Calculated properties

Calculations on Al6TiLi (space group No. 225) with r2SCAN yield a net magnetic moment μ of 0.0 Bohr magnetons per atom.

Calculations on amorphous Te0.65S0.18Ge0.11Si0.06 with r²SCAN with HSE06's shift (remark: a learned potential made the glass) yield a n(1550 nm) of 3.765.

With r2SCAN, we obtain for Hf5Sn3Se (space group P63/mcm) a CIELAB lightness L* of 75, an a* value of 0.00, a yellowness (b*) of 3 and a chroma in the CIE L*a*b* colour space of 3.

Calculations on YNaAt4 (space group No. 10) with r²SCAN+rVV10 yield an effective hole mass parallel to b of 0.47 m0, an a-axis hole mass mh,a of 1.8 m0 and an effective mass of holes in the c direction of 16 m0.